compound; space group; method; DOS at the Fermi level [per eV per atom]
CoCu14In; Amm2; r2SCAN meta-GGA; 0.31